{"compound": "Zn3V4P6O24", "space_group": "P-1", "method": "r²SCAN+U", "formation energy from the elements [eV/atom]": -2.46}
{"compound": "Ni2GeSi", "space_group": "P21", "method": "hybrid DFT (HSE06)", "remark": "doubtful: it includes the strain energy of another functional's geometry", "formation energy from the elements [eV/atom]": -0.29}
{"compound": "zirconium nickel silicide Zr3NiSi3", "space_group": "C2/m", "method": "DFT (r2SCAN)", "formation energy from the elements [eV/atom]": -0.97}
{"compound": "potassium sodium neptunium oxide KNaNpO3", "space_group": "C2/m", "method": "DFT (r2SCAN)", "formation energy from the elements [eV/atom]": -2.65}
{"compound": "Ti-Mn-Al compound Ti5MnAl2", "space_group": "I4/mmm", "method": "DFT (r2SCAN)", "formation energy from the elements [eV/atom]": -0.23}
{"compound": "Ba-Mg-Cu-Ag compound Ba4Mg4Cu3Ag", "space_group": "I4mm", "method": "DFT (PBEsol)", "formation energy from the elements [eV/atom]": -0.05}
{"compound": "Al3NbO7", "space_group": "Pnma", "method": "DFT (PBEsol)", "formation energy from the elements [eV/atom]": -2.69}
{"compound": "A-site-ordered perovskite Fe4Cu3SmO12", "method": "r²SCAN+U", "formation energy from the elements [eV/atom]": -1.62}
{"compound": "AgAl2O3I", "space_group": "Cm", "method": "r²SCAN+D4", "remark": "doubtful: it includes the strain energy of another functional's geometry", "formation energy from the elements [eV/atom]": -2.12}
{"compound": "sodium calcium neptunium fluoride Na2CaNpF8", "space_group": "I-4m2", "method": "DFT (r2SCAN)", "formation energy from the elements [eV/atom]": -3.77}
{"compound": "Sc-Co-Rh compound Sc4CoRh2", "space_group": "R-3m", "method": "DFT (r2SCAN)", "formation energy from the elements [eV/atom]": -0.64}
{"compound": "calcium vanadium oxide CaV4O8", "space_group": "Cm", "method": "DFT (r2SCAN)", "formation energy from the elements [eV/atom]": -2.73}
{"compound": "zirconium platinum bismuth antimonide Zr6PtBiSb", "space_group": "P-6", "method": "LAK", "formation energy from the elements [eV/atom]": -0.65}
{"compound": "La-Y-Co-In compound La2YCoIn", "space_group": "P4/mmm", "method": "DFT (r2SCAN)", "formation energy from the elements [eV/atom]": -0.28}
{"compound": "Sc-Hf-Co compound Sc2HfCo", "space_group": "Cmcm", "method": "DFT (r2SCAN)", "formation energy from the elements [eV/atom]": -0.12}
{"compound": "Co3(AsO4)2", "space_group": "Cmce", "method": "r²SCAN+U", "formation energy from the elements [eV/atom]": -1.44, "expt.": "Co3(AsO4)2 (phase not stated): formation enthalpy -1864.3 kJ/mol, or -1.4863 eV/atom (298.15 K)"}
{"compound": "Rb3Li2VF8", "space_group": "P-3m1", "method": "r²SCAN+U", "formation energy from the elements [eV/atom]": -3.10}
{"compound": "cobalt zinc silicide CoZn2Si", "space_group": "P4/nmm", "method": "DFT (r2SCAN)", "formation energy from the elements [eV/atom]": -0.07}
{"compound": "ordered Al0.5In0.375Ga0.125", "space_group": "P4/mmm", "method": "DFT (r2SCAN)", "formation energy from the elements [eV/atom]": 0.19}
{"compound": "Th-Cu-Sn compound Th2Cu2Sn", "space_group": "P4/mbm", "method": "DFT (r2SCAN)", "formation energy from the elements [eV/atom]": -0.38}
{"compound": "Mg-Cu compound Mg5Cu3", "space_group": "P4/mmm", "method": "DFT (r2SCAN)", "formation energy from the elements [eV/atom]": -0.05}
{"compound": "CdMgSeTe", "space_group": "I212121", "method": "DFT-LDA", "formation energy from the elements [eV/atom]": -0.72}
{"compound": "hafnium silver mercury nitride Hf4AgHgN2", "space_group": "P-3m1", "system": "superlattice with 2/2 periodicity", "method": "r²SCAN+SOC", "formation energy from the elements [eV/atom]": -1.02}
{"compound": "Mg-Zn-In compound Mg4Zn3In", "space_group": "P4/mmm", "method": "vdW-DF-C09", "formation energy from the elements [eV/atom]": -0.03}
{"compound": "Mg8Ru", "space_group": "I4/mmm", "method": "DFT (r2SCAN)", "formation energy from the elements [eV/atom]": 0.01}
{"compound": "Ta-Au compound Ta2Au", "space_group": "P4/nmm", "method": "DFT (PBEsol)", "formation energy from the elements [eV/atom]": -0.14}
{"compound": "GdSiBO5", "space_group": "P21/c", "method": "DFT (r2SCAN)", "formation energy from the elements [eV/atom]": -3.20}
{"compound": "Ti2Rh", "space_group": "I4/mmm", "method": "PET-OMAD-S (machine-learned potential)", "formation energy from the elements [eV/atom]": -0.63}
{"compound": "Sr4AsP2", "space_group": "I-42d", "method": "r²SCAN+rVV10", "formation energy from the elements [eV/atom]": -1.26}
{"compound": "InGa3PBi3", "space_group": "Pmm2", "method": "DFT (r2SCAN)", "formation energy from the elements [eV/atom]": -0.05}
{"compound": "Ta-Nb-Pd compound Ta4Nb5Pd", "space_group": "P4/mmm", "method": "DFT (r2SCAN)", "formation energy from the elements [eV/atom]": -0.05}
{"compound": "MgMnP2O7", "space_group": "P21/c", "method": "r²SCAN+U", "formation energy from the elements [eV/atom]": -2.66}